Calculated properties

Rb6AgF12 (R-3) / r²SCAN / cell volume V (hexagonal axes, 57 atoms): 1234 Å³
Ba2Ni2Ga3Si (Cm) / r²SCAN / cell volume V: 343.7 Å³ / number of formula units Z: 2
natisite-type Li2VSiO5 / r²SCAN / conventional cell volume: 178.7 Å³ / number of formula units Z: 2
ZnSc2GeN4 (Pm) / r²SCAN / volume of the conventional unit cell: 103.8 Å³ / number of atoms in the cell: 8